Simulation summary

| Formula | Space group | Method | Result |
|---|---|---|---|
| monoclinic In₅LiSe₉Te₂Zn₃ | C2 | r²SCAN+rVV10 | cell volume V (160 atoms) 4421 Å³; volume per atom 27.63 Å³ |
| Sn3CuAu2 | R-3c | HSE06 hybrid DFT | volume of the conventional unit cell (hexagonal axes) 781.8 Å³; number of atoms in the cell 36 |
| tetragonal Ag₃SbSn₂ | P4/mmm | PET-OMat-S (machine-learned potential) | unit cell volume (Z = 1) 135.5 Å³; volume per atom 22.59 Å³ |
| monoclinic O₄PdZr | P2/c | r2SCAN meta-GGA | unit cell volume (12 atoms) 138.8 Å³; volume per atom 11.57 Å³ |
| cubic CInZr₃ | Pm-3m | r2SCAN meta-GGA | unit cell volume (5 atoms) 95.40 Å³ |
| tetragonal CaIn | I4/mmm | r2SCAN meta-GGA | unit cell volume (16 atoms) 451.8 Å³; volume per atom 28.24 Å³ |
| TlCdInI2Br4 | C2 | MACE-MPA-0 (machine-learned potential) | unit-cell volume (18 atoms) 707.1 Å³ |
| trigonal AlCu₂O₄Sc | P-3m1 | DFT (PBEsol) | unit cell volume 90.67 Å³; number of formula units Z 1 |
| Rb2SrHgSb2 | Pmc21 | r²SCAN+rVV10 | cell volume V 416.4 Å³; number of atoms in the cell 12 |
| hexagonal HfNSTi | P6₃mc | MACE-MPA-0 (machine-learned potential) | unit cell volume (Z = 2) 106.8 Å³; volume per atom 13.35 Å³ |
| monoclinic IrMoNi | P2₁/m | vdW-DF-C09 | cell volume V (Z = 2) 79.70 Å³ |
| hexagonal LaSiZn | P6₃/mmc | r2SCAN meta-GGA | volume of the unit cell (Z = 2) 135.2 Å³ |
| tetragonal GaTa₂ | I4/mmm | DFT (PBEsol) | volume of the conventional unit cell 100.3 Å³; number of atoms in the cell 6 |
| trigonal Al₂S₃Y | P-3m1 | r2SCAN meta-GGA | volume of the conventional unit cell (6 atoms) 107.2 Å³; volume per atom 17.87 Å³ |
| hexagonal AsHf₂ | P-62m | DFT (PBEsol) | volume of the unit cell (Z = 3) 167.7 Å³; volume per atom 18.64 Å³ |
| tetragonal Ba₃Nb₂O₇ | I4/mmm | r2SCAN meta-GGA | cell volume 362.9 Å³; number of atoms in the cell 24 |
| orthorhombic AlEr₂Fe₂Si₄ | Cmce | DFT (PBE) | volume of the conventional unit cell (36 atoms) 566.6 Å³ |
| orthorhombic BaFe₂Se₃ | Pnma | optB88-vdW | unit cell volume (24 atoms) 576.5 Å³; volume per atom 24.02 Å³ |
| orthorhombic Cu₂Ni₂RhTa | Imm2 | r2SCAN meta-GGA | cell volume V (Z = 2) 146.8 Å³ |
| KPI4 | C2 | r²SCAN+rVV10 | unit-cell volume (Z = 2) 487.0 Å³; volume per atom 40.58 Å³ |
| InSn2Cl5 | Aea2 | r²SCAN+rVV10 | unit cell volume (32 atoms) 963.2 Å³; volume per atom 30.10 Å³ |
| monoclinic O₅PbW | Pm | DFT (PBEsol) | unit cell volume 193.0 Å³; number of atoms in the cell 14; volume per atom 13.79 Å³ |
| RhSbF8 | C2/m | r²SCAN+rVV10 | volume of the conventional unit cell 243.2 Å³; number of atoms in the cell 20 |
| orthorhombic Au₄Y₃Zn₂ | Amm2 | r2SCAN meta-GGA | volume of the unit cell 374.6 Å³; number of formula units Z 2 |
| PtIn2 | Fm-3m | PET-OMat-S (machine-learned potential) | cell volume V 270.5 Å³; number of atoms in the cell 12 |
| TaNbC2 | Cm | DFT (PBE) | unit cell volume 270.0 Å³; number of atoms in the cell 24 |
| C10H8Br4CdN2 | P21/c | r²SCAN+rVV10 | unit cell volume (50 atoms) 679.0 Å³ |
| orthorhombic Ga₈Pd₃Y₃ | Immm | r2SCAN meta-GGA | unit cell volume (28 atoms) 505.4 Å³ |
| rock salt lead(II) selenide | Fm-3m | rVV10 | conventional cell volume 238.9 Å³; number of atoms in the cell 8; volume per atom 29.86 Å³ |
| CsAgHfSe2S | Pnma | r²SCAN+rVV10 | unit cell volume (Z = 4) 648.0 Å³ |
| orthorhombic CoCrMnO₄ | Imma | r²SCAN+U | cell volume 288.7 Å³; number of atoms in the cell 28 |
| monoclinic O₆₄Sc₁₅Ta₁₆Y | C2 | r2SCAN meta-GGA | unit cell volume 2248 Å³; number of formula units Z 2 |